At the r2SCAN+rVV10 level, HgIn3Sb3Te (space group R3m, #160) shows a volume of the unit cell (hexagonal axes, Z = 3) of 836.2 Å³ and a volume per atom of 34.84 Å³.
According to r2SCAN meta-GGA, Sc2Ni2Se7 (space group Fd-3m, #227) has a unit cell volume of 1806 Å³ and a number of atoms in the cell of 88.
At the MACE-MPA-0 (machine-learned potential) level, LuYAu6 (space group R-3m, #166) shows a unit cell volume (hexagonal axes, Z = 3) of 484.8 Å³.
At the BEEF-vdW level, Ta5V3N6 (space group C2/m, #12) shows a volume of the unit cell of 311.3 Å³, a number of atoms in the cell of 28 and a volume per atom of 11.12 Å³.
At the r2SCAN meta-GGA level, Cs4Mg3CdF12 (space group R-3m, #166) shows a volume of the conventional unit cell (hexagonal axes) of 997.8 Å³ and a number of atoms in the cell of 60.
At the SevenNet-0+D3(BJ) (machine-learned potential) level, Sb3S3O2 (space group I4/mmm, #139) shows a cell volume of 603.7 Å³ and a number of atoms in the cell of 32.
According to GAM, Zr5Al3 (space group I4/mcm) has a volume of the unit cell (32 atoms) of 650.6 Å³.
At the r2SCAN meta-GGA level, RbLiZnBr4 (space group I-4, #82) shows a volume of the conventional unit cell (Z = 2) of 465.4 Å³ and a volume per atom of 33.24 Å³.
According to r2SCAN meta-GGA, Pd7Be (space group R3) has a unit cell volume (hexagonal axes) of 691.7 Å³ and a number of atoms in the cell of 48.
According to DFT (PBEsol), NbPdGe (space group I4mm) has a conventional cell volume of 92.92 Å³ and a number of formula units Z of 2.
At the MACE-MPA-0 (machine-learned potential) level, Ti2PtAuIn2 (space group P-6m2) shows a volume of the unit cell of 108.7 Å³ and a number of atoms in the cell of 6.
According to MACE-MPA-0 (machine-learned potential), BeHgZn3Te5 (space group Imm2, #44) has a volume of the unit cell (Z = 2) of 591.9 Å³.
At the r2SCAN meta-GGA level, Ta2RuAu (space group P4/mmm) shows a unit cell volume of 66.48 Å³ and a number of formula units Z of 1.
According to SevenNet-0 (machine-learned potential), Sr2HfZrO6 (space group Pm, #6) has a unit-cell volume (10 atoms) of 190.7 Å³.
At the r2SCAN-L level, MoPt2-type VPt2 (space group Immm, #71) shows a unit-cell volume (6 atoms) of 88.26 Å³.
At the CHGNet 0.3.0 (machine-learned potential) level, HfPd (space group Pmma, #51) shows a volume of the unit cell of 73.38 Å³ and a number of formula units Z of 2.
At the r2SCAN meta-GGA level, VW8 (space group I4/mmm) shows a unit cell volume of 281.2 Å³ and a number of atoms in the cell of 18.
According to vdW-DF2, HfNb2Si2C5 (space group P3m1, #156) has a volume of the conventional unit cell of 137.9 Å³ and a number of formula units Z of 1.
At the r2SCAN meta-GGA level, ZrPd5Zn4 (space group P4/mmm) shows a unit cell volume of 147.6 Å³ and a number of formula units Z of 1.
According to r2SCAN meta-GGA, AuCrS2 (space group P63/mmc) has a conventional cell volume of 154.2 Å³ and a number of atoms in the cell of 8.
At the DFT (PBEsol) level, olivine lithium nickel phosphate shows a conventional cell volume (Z = 4) of 270.2 Å³.
According to r2SCAN+U, Li2NiW2O8 (space group P-1, #2) has a volume of the unit cell (13 atoms) of 134.0 Å³ and a volume per atom of 10.31 Å³.
According to BEEF-vdW, SrBe2P2 (space group P-3m1) has a cell volume of 87.26 Å³ and a number of formula units Z of 1.
According to rMS-RPBEl, InLuZn (space group P-62m, #189) has a cell volume V of 190.9 Å³, a number of atoms in the cell of 9 and a volume per atom of 21.21 Å³.